Simulation summary

According to r²SCAN, AlNi16La2 [R3m] has a bulk modulus of 154 GPa. At the r²SCAN level, AlGa2Sr2 [C2/m] shows a real relative permittivity (n² − k²) at 633 nm of -1.8 and an imaginary dielectric function ε2(633 nm) of 14. At the r²SCAN level, Pt2ThB2C [I4/mmm] shows a shear modulus G of 101 GPa, a modulus of elasticity of 264 GPa, a Poisson's ratio of 0.31, a density of 13.6 g/cm3, a B of 230 GPa and an elastic anisotropy index Aᵁ of 0.61. According to r2SCAN + spin-orbit coupling, Ba2CN2Cl2 [C2/m] has a r2SCAN-calculated gap including spin-orbit effects of 4.47 eV. At the r2SCAN+U level, Co2Cu4YCaSr4O14 [C2/m] shows a bulk modulus of 123 GPa. At the DD-RSH-CAM level, the point defect V(O) in TiZrPb2O6 [P4mm] (site 4d at 0.26 0.26 0.35) (remark: further charges may be stable) shows an E(1+/2+) - E_VBM of 3.14 eV, an E_CBM - E(1+/2+) of 0.75 eV and an E(0/1+) - E_VBM of 3.80 eV. At the r2SCAN+rVV10 level, amorphous Zr50Hf30La20 oxide (remark: a learned potential made the glass) shows a density of 6.84 g/cm3. At the r2SCAN shifted to the HSE06 gap level, GaHg2RbF8 [P-1] shows a real part of the refractive index at 589 nm with the electric field 21° off the b axis of 1.60, a n (λ = 589 nm, E nearly ⊥ bc) of 1.60 and an index of refraction at 589 nm for light polarized 46° from the c-axis of 1.68.